Computed values

YMgIr2Ga2 (space group P-3m1)
functional: r²SCAN
elastic stiffness C11: 254 GPa
elastic stiffness C12: 110 GPa
elastic stiffness C13: 66.5 GPa
elastic stiffness C33: 148 GPa
elastic stiffness C44: 61.0 GPa
elastic stiffness C14: 27.1 GPa

Y6P5Se (space group C2/m)
functional: r²SCAN
elastic stiffness C44: 77.5 GPa
elastic stiffness C55: 76.8 GPa
elastic stiffness C66: 64.1 GPa
elastic stiffness C15: -17.9 GPa
elastic stiffness C25: 19.1 GPa
elastic stiffness C35: 0.5 GPa

Y3Sb2Se (space group Immm)
functional: r2SCAN+rVV10
elastic stiffness C44: 29.4 GPa
elastic stiffness C55: 75.3 GPa
elastic stiffness C66: 30.9 GPa

Mn3Ti(PO4)4 (space group Pm)
functional: r2SCAN+U
elastic stiffness C46: 0.0 GPa

YTiGe (space group I4/mmm)
functional: r²SCAN
elastic stiffness C11: 144 GPa
elastic stiffness C12: 66.8 GPa
elastic stiffness C13: 55.4 GPa
elastic stiffness C33: 171 GPa
elastic stiffness C44: 62.9 GPa
elastic stiffness C66: 96.6 GPa

EuNi5P3 (space group Cmcm)
functional: r²SCAN
elastic stiffness C11: 267 GPa
elastic stiffness C12: 88.2 GPa
elastic stiffness C13: 122 GPa
elastic stiffness C22: 311 GPa
elastic stiffness C23: 106 GPa
elastic stiffness C33: 263 GPa

BiIrS2 (space group R-3m)
functional: r²SCAN
elastic stiffness C11: 164 GPa
elastic stiffness C12: 71.3 GPa
elastic stiffness C13: 52.1 GPa
elastic stiffness C33: 193 GPa
elastic stiffness C44: 8.4 GPa
elastic stiffness C14: -0.5 GPa

rock-salt SnAs
functional: r²SCAN
elastic stiffness C11: 158 GPa
elastic stiffness C12: 29.5 GPa
elastic stiffness C44: 32.4 GPa

C2H12ClNNa2O8P2 (space group P2_1/m)
functional: r2SCAN+rVV10
elastic stiffness C44: 17.6 GPa
elastic stiffness C55: 10.2 GPa
elastic stiffness C66: 14.6 GPa
elastic stiffness C15: -2.7 GPa
elastic stiffness C25: -0.5 GPa
elastic stiffness C35: 2.6 GPa

CuMnGaS3 (space group Cm)
functional: r2SCAN and HSE06
elastic stiffness C44: 35.6 GPa
elastic stiffness C55: 30.4 GPa
elastic stiffness C66: 19.4 GPa
elastic stiffness C15: -3.6 GPa
elastic stiffness C25: -8.7 GPa
elastic stiffness C35: 12.1 GPa

FeCo4Ga3 (space group R-3m)
functional: r²SCAN
elastic stiffness C11: 316 GPa
elastic stiffness C12: 103 GPa
elastic stiffness C13: 110 GPa
elastic stiffness C33: 313 GPa
elastic stiffness C44: 66.1 GPa
elastic stiffness C14: -45.8 GPa

AgAsSe3F6 (space group C2/m)
functional: r2SCAN+rVV10
remark: elastically unstable
elastic stiffness C11: 56.3 GPa
elastic stiffness C12: 11.3 GPa
elastic stiffness C13: 19.9 GPa
elastic stiffness C22: 44.7 GPa
elastic stiffness C23: 24.5 GPa
elastic stiffness C33: 43.2 GPa